Computed values

Task: estimate the r2SCAN + SOC result for electrons in Ag6GeO4(SO4) (space group I41/amd) (remark: The undoped crystal's own electrons and holes change the coefficient by 10 μV/K or more up to 10¹⁹ per cm³ at 300 K, up to 10²⁰ at 600 K and up to 10²⁰ at 900 K, and the second set's often at heavier doping and lower temperature too. Those values hang on the gap, and on giving electrons and holes the same relaxation time. r2SCAN can close a real gap. HSE06 gives these bands a gap of 0.78 eV).
Answer: maximum power factor per unit relaxation time (PF/τ) at 300 K 2.9 ×10¹⁰ W/(m K² s) and maximum power factor per unit relaxation time (PF/τ) at 900 K 15 ×10¹⁰ W/(m K² s)

Task: estimate the HSE06 + SOC result for conduction electrons in SrGaAsO (space group No. 186).
Answer: maximum power factor per unit relaxation time (PF/τ) at 300 K 13 ×10¹⁰ W/(m K² s), maximum power factor per unit relaxation time (PF/τ) at 600 K 46 ×10¹⁰ W/(m K² s) and maximum power factor per unit relaxation time (PF/τ) at 900 K 89 ×10¹⁰ W/(m K² s)

Task: estimate the HSE06 + SOC result for electrons in Ca2MgAl2Si3O12 (space group P1).
Answer: maximum power factor per unit relaxation time (PF/τ) at 300 K 2.7 ×10¹⁰ W/(m K² s), maximum power factor per unit relaxation time (PF/τ) at 600 K 7.6 ×10¹⁰ W/(m K² s) and maximum power factor per unit relaxation time (PF/τ) at 900 K 14 ×10¹⁰ W/(m K² s)

Task: estimate the HSE06 + SOC result for holes in CaMgGe (space group No. 62).
Answer: maximum PF/τ at 300 K with a Seebeck coefficient of at least 100 μV/K in magnitude 2.5 ×10¹⁰ W/(m K² s) and maximum PF/τ at 900 K with a Seebeck coefficient of at least 100 μV/K in magnitude 33 ×10¹⁰ W/(m K² s)

Task: estimate the r2SCAN + SOC result for electrons in ZnAl2Se2S2 (space group C2).
Answer: maximum power factor per unit relaxation time (PF/τ) at 300 K 8.1 ×10¹⁰ W/(m K² s), maximum power factor per unit relaxation time (PF/τ) at 600 K 29 ×10¹⁰ W/(m K² s) and maximum power factor per unit relaxation time (PF/τ) at 900 K 57 ×10¹⁰ W/(m K² s)

Task: estimate the HSE06 + SOC result for holes in CdZnTe2 (space group No. 122).
Answer: maximum power factor per unit relaxation time (PF/τ) at 300 K 5.7 ×10¹⁰ W/(m K² s), maximum power factor per unit relaxation time (PF/τ) at 600 K 16 ×10¹⁰ W/(m K² s) and maximum power factor per unit relaxation time (PF/τ) at 900 K 30 ×10¹⁰ W/(m K² s)

Q: What does r2SCAN + SOC give for holes in Ba2ZnN2 (space group I4/mmm) (remark: The undoped crystal's own electrons and holes change the coefficient by 10 μV/K or more up to 10¹⁸ per cm³ at 600 K and up to 10¹⁹ at 900 K, and the second set's often at heavier doping and lower temperature too. Those values, of which some even have their sign reversed, hang on the gap, and on giving electrons and holes the same relaxation time. r2SCAN usually makes a gap too narrow. HSE06 gives these bands a gap of 1.21 eV)?
A: The maximum power factor per unit relaxation time (PF/τ) at 300 K is 23 ×10¹⁰ W/(m K² s), the maximum power factor per unit relaxation time (PF/τ) at 600 K is 65 ×10¹⁰ W/(m K² s) and the maximum power factor per unit relaxation time (PF/τ) at 900 K is 96 ×10¹⁰ W/(m K² s).

Q: What does r2SCAN + SOC give for electrons in monoclinic Cu2GeS3 (space group Cc) (remark: The undoped crystal's own electrons and holes change the coefficient by 10 μV/K or more up to 10¹⁸ per cm³ at 600 K and up to 10¹⁹ at 900 K, and the second set's often at heavier doping and lower temperature too. Those values hang on the gap, and on giving electrons and holes the same relaxation time. r2SCAN usually makes a gap too narrow. HSE06 gives these bands a gap of 1.20 eV)?
A: The maximum power factor per unit relaxation time (PF/τ) at 300 K is 7.3 ×10¹⁰ W/(m K² s), the maximum power factor per unit relaxation time (PF/τ) at 600 K is 19 ×10¹⁰ W/(m K² s) and the maximum power factor per unit relaxation time (PF/τ) at 900 K is 29 ×10¹⁰ W/(m K² s).

Task: estimate the HSE06 + SOC result for electrons in La2ScInO6 (space group P21/c).
Answer: maximum PF/τ at 300 K with a Seebeck coefficient of at least 100 μV/K in magnitude 6.5 ×10¹⁰ W/(m K² s)

Task: estimate the HSE06 result for electrons in Tb2Ti2O7 (space group Fd-3m).
Answer: maximum PF/τ at 300 K with a Seebeck coefficient of at least 100 μV/K in magnitude 7.4 ×10¹⁰ W/(m K² s)

Q: What does HSE06 + SOC give for conduction electrons in α-calcium zinc phosphate?
A: The maximum power factor per unit relaxation time (PF/τ) at 300 K is 3.0 ×10¹⁰ W/(m K² s), the maximum power factor per unit relaxation time (PF/τ) at 600 K is 8.2 ×10¹⁰ W/(m K² s) and the maximum power factor per unit relaxation time (PF/τ) at 900 K is 15 ×10¹⁰ W/(m K² s).

Q: What does r2SCAN + SOC give for holes in La2W2O9 (space group P-1)?
A: The maximum power factor per unit relaxation time (PF/τ) at 300 K is 6.5 ×10¹⁰ W/(m K² s), the maximum power factor per unit relaxation time (PF/τ) at 600 K is 7.7 ×10¹⁰ W/(m K² s) and the maximum power factor per unit relaxation time (PF/τ) at 900 K is 7.8 ×10¹⁰ W/(m K² s).

Task: estimate the r2SCAN + SOC result for holes in TmAgTe2 (space group No. 113) (remark: The undoped crystal's own electrons and holes change the coefficient by 10 μV/K or more up to 10¹⁸ per cm³ at 900 K, and the second set's often at heavier doping and lower temperature too. Those values hang on the gap, and on giving electrons and holes the same relaxation time. r2SCAN usually makes a gap too narrow. In the DFT code and without spin-orbit coupling, HSE06 gives these bands a gap of 1.40 eV).
Answer: maximum PF/τ at 300 K with a Seebeck coefficient of at least 100 μV/K in magnitude 5.3 ×10¹⁰ W/(m K² s) and maximum PF/τ at 600 K with a Seebeck coefficient of at least 100 μV/K in magnitude 19 ×10¹⁰ W/(m K² s)

Q: What does HSE06 + SOC give for conduction electrons in 1T-tin(IV) selenide?
A: The maximum power factor per unit relaxation time (PF/τ) at 300 K is 17 ×10¹⁰ W/(m K² s), the maximum power factor per unit relaxation time (PF/τ) at 600 K is 43 ×10¹⁰ W/(m K² s) and the maximum power factor per unit relaxation time (PF/τ) at 900 K is 69 ×10¹⁰ W/(m K² s).

Task: estimate the r2SCAN + SOC result for holes in ZrNb3O6 (space group No. 148) (remark: The undoped crystal's own electrons and holes change the coefficient by 10 μV/K or more up to 10¹⁸ per cm³ at 900 K, and the second set's often at heavier doping and lower temperature too. Those values hang on the gap, and on giving electrons and holes the same relaxation time. r2SCAN usually makes a gap too narrow. HSE06 gives these bands a gap of 1.93 eV).
Answer: maximum power factor per unit relaxation time (PF/τ) at 300 K 6.7 ×10¹⁰ W/(m K² s), maximum power factor per unit relaxation time (PF/τ) at 600 K 12 ×10¹⁰ W/(m K² s) and maximum power factor per unit relaxation time (PF/τ) at 900 K 12 ×10¹⁰ W/(m K² s)

Q: What does r2SCAN + SOC give for holes in Hf2Se3S3 (space group No. 6) (remark: The undoped crystal's own electrons and holes change the coefficient by 10 μV/K or more up to 10¹⁸ per cm³ at 600 K and up to 10¹⁹ at 900 K, and the second set's often at heavier doping and lower temperature too. Those values hang on the gap, and on giving electrons and holes the same relaxation time. r2SCAN usually makes a gap too narrow. HSE06 gives these bands a gap of 1.21 eV)?
A: The maximum power factor per unit relaxation time (PF/τ) at 300 K is 7.3 ×10¹⁰ W/(m K² s), the maximum power factor per unit relaxation time (PF/τ) at 600 K is 14 ×10¹⁰ W/(m K² s) and the maximum power factor per unit relaxation time (PF/τ) at 900 K is 21 ×10¹⁰ W/(m K² s).

Q: What does HSE06 + SOC give for holes in Ag2HgSiSe2S2 (space group C2)?
A: The maximum power factor per unit relaxation time (PF/τ) at 300 K is 9.4 ×10¹⁰ W/(m K² s), the maximum power factor per unit relaxation time (PF/τ) at 600 K is 27 ×10¹⁰ W/(m K² s) and the maximum power factor per unit relaxation time (PF/τ) at 900 K is 42 ×10¹⁰ W/(m K² s).

Q: What does r2SCAN + SOC give for conduction electrons in Ag2BeGeO4 (space group No. 82) (remark: The undoped crystal's own electrons and holes change the coefficient by 10 μV/K or more up to 10¹⁸ per cm³ at 900 K, and the second set's often at heavier doping and lower temperature too. Those values hang on the gap, and on giving electrons and holes the same relaxation time. r2SCAN usually makes a gap too narrow. HSE06 gives these bands a gap of 2.16 eV)?
A: The maximum power factor per unit relaxation time (PF/τ) at 300 K is 2.4 ×10¹⁰ W/(m K² s), the maximum power factor per unit relaxation time (PF/τ) at 600 K is 6.5 ×10¹⁰ W/(m K² s) and the maximum power factor per unit relaxation time (PF/τ) at 900 K is 12 ×10¹⁰ W/(m K² s).

Q: What does HSE06 + SOC give for holes in Ba2BiInO6 (space group No. 225)?
A: The maximum power factor per unit relaxation time (PF/τ) at 900 K is 100 ×10¹⁰ W/(m K² s).

Q: What does r2SCAN + SOC give for conduction electrons in α-SrGe(PO4)2?
A: The maximum PF/τ at 300 K with a Seebeck coefficient of at least 100 μV/K in magnitude is 3.3 ×10¹⁰ W/(m K² s) and the maximum PF/τ at 600 K with a Seebeck coefficient of at least 100 μV/K in magnitude is 12 ×10¹⁰ W/(m K² s).

Task: estimate the r2SCAN + SOC result for holes in InGaAlSb3 (space group Imm2) (remark: The undoped crystal's own electrons and holes change the coefficient by 10 μV/K or more up to 10¹⁸ per cm³ at 600 K and up to 10¹⁹ at 900 K, and the second set's often at heavier doping and lower temperature too. Those values, of which some even have their sign reversed, hang on the gap, and on giving electrons and holes the same relaxation time. r2SCAN usually makes a gap too narrow. HSE06 gives these bands a gap of 0.72 eV).
Answer: maximum power factor per unit relaxation time (PF/τ) at 300 K 4.5 ×10¹⁰ W/(m K² s), maximum power factor per unit relaxation time (PF/τ) at 600 K 14 ×10¹⁰ W/(m K² s) and maximum power factor per unit relaxation time (PF/τ) at 900 K 28 ×10¹⁰ W/(m K² s)

Task: estimate the HSE06 + SOC result for electrons in Ca6HfS8 (space group Fm-3m).
Answer: maximum power factor per unit relaxation time (PF/τ) at 300 K 9.8 ×10¹⁰ W/(m K² s), maximum power factor per unit relaxation time (PF/τ) at 600 K 29 ×10¹⁰ W/(m K² s) and maximum power factor per unit relaxation time (PF/τ) at 900 K 48 ×10¹⁰ W/(m K² s)

Q: What does r2SCAN + SOC give for holes in Ba2MgP2 (space group No. 72) (remark: The undoped crystal's own electrons and holes change the coefficient by 10 μV/K or more up to 10¹⁸ per cm³ at 900 K, and the second set's often at heavier doping and lower temperature too. Those values hang on the gap, and on giving electrons and holes the same relaxation time. r2SCAN usually makes a gap too narrow. HSE06 gives these bands a gap of 1.27 eV)?
A: The maximum power factor per unit relaxation time (PF/τ) at 300 K is 11 ×10¹⁰ W/(m K² s), the maximum power factor per unit relaxation time (PF/τ) at 600 K is 32 ×10¹⁰ W/(m K² s) and the maximum power factor per unit relaxation time (PF/τ) at 900 K is 47 ×10¹⁰ W/(m K² s).

Task: estimate the r2SCAN + SOC result for holes in C16H14CdN6S4 (space group No. 2) (remark: The holes are so heavy that they may hop rather than move in bands, which the calculation assumes).
Answer: maximum power factor per unit relaxation time (PF/τ) at 300 K 3.9 ×10¹⁰ W/(m K² s), maximum power factor per unit relaxation time (PF/τ) at 600 K 5.1 ×10¹⁰ W/(m K² s) and maximum power factor per unit relaxation time (PF/τ) at 900 K 4.9 ×10¹⁰ W/(m K² s)